## CsBiO2 (C2/c), electron carriers
r2SCAN + SOC results
(PF/τ)_max (300 K): 9.8 ×10¹⁰ W/(m K² s)
(PF/τ)_max (600 K): 25 ×10¹⁰ W/(m K² s)
(PF/τ)_max (900 K): 37 ×10¹⁰ W/(m K² s)